chalcopyrite cadmium germanium phosphide, -0.5% biaxial strain in the (001) plane by HSE06 => strain normal to the (001) plane 0.564 %